Simulation summary

[SevenNet-l3i5 (machine-learned potential)] In3B2As5 (space group R3m, No. 160): cell volume V (hexagonal axes, 30 atoms) = 685.4 Å³
[r²SCAN+U] CuFeCrO4 (space group Imma): cell volume V = 291.2 Å³, number of formula units Z = 4, volume per atom = 10.40 Å³
[LDA] PbTiS3 (space group Pm-3m): cell volume V = 101.3 Å³, number of atoms in the cell = 5, volume per atom = 20.26 Å³
[r2SCAN] Sn4AsSe3 (space group R-3m, No. 166): cell volume V (hexagonal axes, Z = 3) = 629.5 Å³, volume per atom = 26.23 Å³
[HSE03] Cu8In3Sn (space group R3m, No. 160): cell volume V (hexagonal axes) = 550.5 Å³, number of atoms in the cell = 36
[PBEsol] Sr4Au6AlGa (space group Fmm2): cell volume V = 1176 Å³, number of formula units Z = 4
[rVV10] Fe4O5 (space group Cmcm): cell volume V = 361.1 Å³, number of atoms in the cell = 36, volume per atom = 10.03 Å³
[HSE06] Li2SOH2 (space group Pmn21, No. 31): cell volume V (Z = 2) = 133.3 Å³
[PBEsol] ScAl3N4 (space group P-43m): cell volume V = 91.41 Å³, number of formula units Z = 1, volume per atom = 11.43 Å³
[PBEsol] Mo2WN3 (space group P-6m2, No. 187): cell volume V (6 atoms) = 59.76 Å³
[rSCAN] Pt (space group Fm-3m, No. 225): cell volume V = 61.37 Å³, number of atoms in the cell = 4
[SevenNet-0 (machine-learned potential)] SrCa2Al (space group P4/mmm, No. 123): cell volume V = 148.2 Å³, number of formula units Z = 1
[r2SCAN] BeMo2O7 (space group C2, No. 5): cell volume V (20 atoms) = 291.0 Å³
[HSE06] TiRuFeGe (space group F-43m, No. 216): cell volume V (16 atoms) = 204.4 Å³
[LDA] Mn3PO7 (space group R3m, No. 160): cell volume V (hexagonal axes) = 367.2 Å³, number of formula units Z = 3
[PBEsol] La2AuGe3Si3 (space group Amm2, No. 38): cell volume V = 378.3 Å³, number of atoms in the cell = 18
[r2SCAN] In4SeS (space group Pm): cell volume V (6 atoms) = 154.9 Å³, volume per atom = 25.81 Å³
[r²SCAN+D3] Cs2HgSn3Se8 (space group P212121, No. 19): cell volume V (Z = 4) = 1889 Å³
[GFN1-xTB (tight binding)] Co3NiSi8 (space group C2/m, No. 12): cell volume V = 333.4 Å³, number of atoms in the cell = 24
[PBEsol] In4Se3S2 (space group C2/m, No. 12): cell volume V (18 atoms) = 436.0 Å³, volume per atom = 24.22 Å³
[SevenNet-l3i5+D3(BJ) (machine-learned potential)] C7H11NO5 (space group P-1): cell volume V = 406.4 Å³, number of atoms in the cell = 48, volume per atom = 8.466 Å³
[HSE06] ScPd2Cu (space group I4/mmm, No. 139): cell volume V = 122.8 Å³, number of atoms in the cell = 8
[r²SCAN+rVV10] Cs5P2I (space group I4/mcm, No. 140): cell volume V (Z = 4) = 1405 Å³, volume per atom = 43.91 Å³
[r2SCAN] ZnBeTe2 (space group I-42d, No. 122): cell volume V (Z = 4) = 406.9 Å³, volume per atom = 25.43 Å³